Simulation summary

Task: estimate the WC result for tetragonal O₄VW [No. 109] (+3% uniaxial deformation along [100], cell otherwise fixed).
Answer: electronic DOS in a window of about ±0.4 eV centered on the Fermi energy 0.413 states/eV per atom

Task: estimate the r2SCAN+SOC result for orthorhombic Ge₄HfTa₄Ti₂Zr [No. 38] (P = 16 GPa).
Answer: electronic DOS in a window of about ±0.4 eV centered on the Fermi energy 0.481 states/eV per atom

Q: What does mBEEF give for neutral Al_{As} (next to 6 In) in trigonal AlAs₃In₂ [No. 164] (24-atom host supercell)?
A: The electronic DOS in a window of about ±0.4 eV centered on the Fermi energy is 0.393 states/eV per atom.

Q: What does r²SCAN give for a neutral Ti vacancy (next to 5 Al, 7 Cu and 4 Ti) in TiCuAl [Amm2] (36-atom cell)?
A: The electronic DOS in a window of about ±0.4 eV centered on the Fermi energy is 0.557 states/eV per atom, the spin polarisation near the Fermi level is -1.98 %, the net spin magnetization integrated over the cell is 12.67 Bohr magnetons and the highest spin moment of any atom is 1.133 Bohr magnetons.

Task: estimate the LDA result for neutral Ca_{Tl} in inverse perovskite Ca₃NTl (40-atom host supercell) (remark: doubtful).
Answer: electronic DOS in a window of about ±0.4 eV centered on the Fermi energy 0.644 states/eV per atom

Task: estimate the HSE result for neutral V_{Sn} in tetragonal Au₂SnSrZn [No. 119] (25-atom host supercell).
Answer: electronic DOS in a window of about ±0.4 eV centered on the Fermi energy 0.385 states/eV per atom

Q: What does EV93 give for Cu2CdSnTe4 [P1]?
A: The electronic DOS in a window of about ±0.4 eV centered on the Fermi energy is 0.322 states/eV per atom.

Q: What does r²SCAN give for rhombohedral AgIn₃Ni₈ [No. 160]?
A: The electronic DOS in a window of about ±0.4 eV centered on the Fermi energy is 1.038 states/eV per atom.

Task: estimate the r²SCAN result for cubic Cu₆O₈Zn [No. 225].
Answer: electronic DOS in a window of about ±0.4 eV centered on the Fermi energy 0.452 states/eV per atom

Task: estimate the HSEsol result for tetragonal CaGa₂Mg [No. 123].
Answer: electronic DOS in a window of about ±0.4 eV centered on the Fermi energy 0.269 states/eV per atom

Q: What does rev-vdW-DF2 give for cubic P [No. 205] (P = 4.5 GPa) (remark: doubtful)?
A: The electronic DOS in a window of about ±0.4 eV centered on the Fermi energy is 0.370 states/eV per atom.

Task: estimate the HSE result for Zr_{Ta} (site 2 of 4) in trigonal C₅Ta₄V₅W [No. 156] (Zr doping level: 8.33%).
Answer: electronic DOS in a window of about ±0.4 eV centered on the Fermi energy 0.314 states/eV per atom

Q: What does LDA give for trigonal Co₈Nb₂TaW [No. 156]?
A: The electronic DOS in a window of about ±0.4 eV centered on the Fermi energy is 1.490 states/eV per atom.

Task: estimate the r²SCAN result for orthorhombic BiLa₄Mg₄O₂Sb₃ [No. 38].
Answer: electronic DOS in a window of about ±0.4 eV centered on the Fermi energy 0.438 states/eV per atom and mixing energy relative to Mg₂La₂Sb₂O and Mg₂La₂Bi₂O in the I4/mmm structure 1.104 meV per atom

Task: estimate the GGA-PBEsol result for trigonal As₄B₃In₃Sb₂ [No. 156].
Answer: electronic DOS in a window of about ±0.4 eV centered on the Fermi energy 0.245 states/eV per atom

Q: What does LDA give for orthorhombic ordered Ta₀.₅Nb₀.₅B₂ [No. 65]?
A: The electronic DOS in a window of about ±0.4 eV centered on the Fermi energy is 0.319 states/eV per atom.

Task: estimate the r²SCAN result for monoclinic Ge₂MoSi₄Ta₂ [No. 5].
Answer: electronic DOS in a window of about ±0.4 eV centered on the Fermi energy 0.295 states/eV per atom

Task: estimate the HSE03 result for In_{Sn} in rhombohedral IrSnSrZn [No. 160] (1/8 substitution).
Answer: electronic DOS in a window of about ±0.4 eV centered on the Fermi energy 0.396 states/eV per atom

Task: estimate the PBEsol+D3(BJ) result for monoclinic Au₂Zn [No. 12].
Answer: electronic DOS in a window of about ±0.4 eV centered on the Fermi energy 0.270 states/eV per atom

Task: estimate the GGA-PBEsol result for As_{Pt} in Cr3Si-type Mo₃Pt (As doping level: 12.5%).
Answer: electronic DOS in a window of about ±0.4 eV centered on the Fermi energy 0.895 states/eV per atom

Task: estimate the GGA-PBEsol result for neutral V_{Fe} in tetragonal Cr₂FeGaN [No. 123] (30-atom host supercell) (remark: doubtful).
Answer: electronic DOS in a window of about ±0.4 eV centered on the Fermi energy 0.922 states/eV per atom, spin polarisation near the Fermi level -7.94 %, net spin magnetization integrated over the cell 6.624 Bohr magnetons and highest spin moment of any atom 1.223 Bohr magnetons

Q: What does BEEF-vdW give for triclinic Ge₄Sn₃ [No. 2]?
A: The electronic DOS in a window of about ±0.4 eV centered on the Fermi energy is 0.077 states/eV per atom.

Task: estimate the mBEEF result for orthorhombic FeN₂Sr [No. 64] (+2.25% (100) biaxial strain).
Answer: electronic DOS in a window of about ±0.4 eV centered on the Fermi energy 0.589 states/eV per atom

Task: estimate the HSE06+D3(BJ) result for trigonal Mo₂S₈TaW [No. 156] (keeping the TaWV₂S₈ lattice).
Answer: electronic DOS in a window of about ±0.4 eV centered on the Fermi energy 0.147 states/eV per atom

Q: What does rVV10 give for hexagonal B₂InP₃ [No. 176]?
A: The electronic DOS in a window of about ±0.4 eV centered on the Fermi energy is 0.157 states/eV per atom, the Hill shear modulus is 26.82 GPa, the Young's modulus E in the Hill approximation is 69.69 GPa, the elastic stiffness coefficient c11 is 279.9 GPa, the elastic stiffness coefficient c12 is 108.6 GPa and the elastic stiffness coefficient c13 is 3.79 GPa.

Q: What does r²SCAN give for Mn_{Cu} in cubic CuSbSe [No. 198] (Mn doping level: 25%)?
A: The electronic DOS in a window of about ±0.4 eV centered on the Fermi energy is 0.401 states/eV per atom, the spin polarisation near the Fermi level is -26.39 %, the net spin magnetization integrated over the cell is 2.794 Bohr magnetons and the highest spin moment of any atom is 3.574 Bohr magnetons.

Q: What does BEEF-vdW give for In substituting for Ga in MgHfRhGa [F-43m] (1 in 8)?
A: The electronic DOS in a window of about ±0.4 eV centered on the Fermi energy is 0.483 states/eV per atom.

Task: estimate the r²SCAN result for S substituting for O in K2NbRuO6 [Fm-3m] (1 in 24).
Answer: electronic DOS in a window of about ±0.4 eV centered on the Fermi energy 0.483 states/eV per atom

Task: estimate the r²SCAN result for a neutral O interstitial in ScPd5In4 [P4/mmm] (40-atom cell).
Answer: electronic DOS in a window of about ±0.4 eV centered on the Fermi energy 0.358 states/eV per atom

Q: What does r2SCAN+rVV10 give for Mo4Co2CuNi [Pmm2] (2 + 2 superlattice)?
A: The electronic DOS in a window of about ±0.4 eV centered on the Fermi energy is 0.777 states/eV per atom.

Task: estimate the TM result for tetragonal Ge₃Hf₄SiZr₄ [No. 107].
Answer: electronic DOS in a window of about ±0.4 eV centered on the Fermi energy 0.691 states/eV per atom

Task: estimate the WC result for ZrTiMn2Co2 [P-4m2] (2 + 2 superlattice).
Answer: electronic DOS in a window of about ±0.4 eV centered on the Fermi energy 1.278 states/eV per atom, spin polarisation near the Fermi level -8.24 % and highest spin moment of any atom 0.937 Bohr magnetons